With r²SCAN, we obtain for AlTiO3 (Pnma) (under uniaxial strain of -1.5% in the [010] direction) a net spin moment of 0.20 μB per atom.
With r²SCAN, we obtain for MgF2 (Pbcn) a formation energy per atom of -3.83 eV atom⁻¹. Experiment gives MgF2 (P42/mnm) a formation enthalpy of -1120 kJ/mol (298 K).
Calculations on Cr4La4O11 (P2/c) with r2SCAN+U yield a bulk elastic modulus of 164 GPa.
With r²SCAN, we obtain for BiSn3Rh4Sr2 (P-4m2) an ωp of 3.37 eV, a square root of the mean-square Fermi velocity of 4.21 ×10⁵ m/s, a ρλ of 19.6 ×10⁻¹⁶ Ω m², a ħω_p,min of 2.05 eV, a maximum plasma frequency of 3.87 eV and a ρλ product along the best axis of 14.8 ×10⁻¹⁶ Ω m².
Calculations on NbTi3B4 (Amm2) with r²SCAN yield a C44 of 200 GPa, a C55 of 200 GPa and a C66 of 246 GPa.
With HSE06+SOC, we obtain for electrons in In2SrP2 (P63/mmc) a peak thermoelectric power factor per relaxation time at 300 K of 27 ×10¹⁰ W/(m K² s), a peak thermoelectric power factor per relaxation time at 600 K of 66 ×10¹⁰ W/(m K² s) and a peak thermoelectric power factor per relaxation time at 900 K of 110 ×10¹⁰ W/(m K² s).
Calculations on UPbO4 (Pbcm) (at T = 300 K) with r²SCAN yield a third-order force as a percentage of the second-order force for classical thermal displacements of 16, a Γ_4ph as a percentage of Γ_total for heat-carrying phonons of 13 and a tunnelling contribution as a percentage of thermal conductivity of 27.
With r²SCAN, we obtain for Cu2Li2TeO6 (C2/m) (at T = 300 K) a lattice contribution to the thermal conductivity of 6.5 W m⁻¹ K⁻¹, a lattice contribution to thermal conductivity in the isotopically pure limit of 6.5 W m⁻¹ K⁻¹, a lattice thermal conductivity of a polycrystal with 100 nm grains of 4.4 W m⁻¹ K⁻¹, a phonon thermal diffusivity of 2.2 mm²/s, a ρc_v of 2.96 MJ/(m³ K) and a heat-capacity-weighted phonon–phonon linewidth in per cent of frequency of 3.6.
Calculations on GeS (P4/m) with r2SCAN+rVV10 yield an effective mass of electrons of 0.70 mₑ.
With GGA-PBEsol, we obtain for NiNbTi2 (P4/mmm) a bulk elastic modulus of 155 GPa.
With r²SCAN, we obtain for Al2AgCa (R-3m) an electron occupation of the 4d subshell per silver atom of 9.8, a centre of gravity of the occupied Ag 4d states with respect to the Fermi energy of -5.65 eV, an electron occupation of the 3p subshell per aluminum atom of 2.7 and a centre of gravity of the occupied Al 3p states with respect to the Fermi energy of -2.90 eV.
With r²SCAN, we obtain for Os3UB2 (P6/mmm) an interband imaginary permittivity ε″ at 0.5 eV of 31, an interband imaginary permittivity ε″ at 0.75 eV of 41, an interband imaginary permittivity ε″ at 1 eV of 44, an interband imaginary permittivity ε″ at 1.25 eV of 40, an interband imaginary permittivity ε″ at 1.5 eV of 35 and an interband imaginary permittivity ε″ at 2 eV of 27.
Calculations on 79.5ZrO2·20.5Al2O3 glass with r2SCAN+rVV10 (remark: a learned potential made the glass; this method failed its lab check; its conductivities tend to be low) yield an AF thermal conductivity at 600 K of 1.31 W m⁻¹ K⁻¹.
Calculations on AgAuP2O4 (Pm) (2 + 2 superlattice) with rev-vdW-DF2 yield a formation energy per atom of -1.17 eV atom⁻¹.
Calculations on the (01-12) surface of V3MoO6 (R3) (ending in 2 O over VMo, from the bulk band edges) with r2SCAN+U yield a surface electron affinity of 3.44 eV.
With r²SCAN, we obtain for GaCuPdMn (F-43m) an interband imaginary permittivity ε″ at 0.5 eV of 32, an interband imaginary permittivity ε″ at 0.75 eV of 20, an interband imaginary permittivity ε″ at 1 eV of 7.2, an interband imaginary permittivity ε″ at 1.25 eV of 5.5, an interband imaginary permittivity ε″ at 1.5 eV of 14 and an interband imaginary permittivity ε″ at 2 eV of 7.0.